Simulation summary

Crystal, Space group, Functional, Result
Fe₃Rh₄In, "P4/mmm, tetragonal", DFT-r2SCAN, unit cell volume (Z = 1) 113.7 Å³; volume per atom 14.21 Å³
AlSiP, "P3m1, trigonal", DFT-r2SCAN, unit cell volume 123.2 Å³; number of atoms in the cell 6; volume per atom 20.54 Å³
silicon dioxide, "Ibam, orthorhombic", DFT-r2SCAN, unit cell volume (Z = 12) 465.8 Å³
ZnIn2TeSe3, Cm, DFT-r2SCAN, unit cell volume (Z = 2) 410.7 Å³; volume per atom 29.34 Å³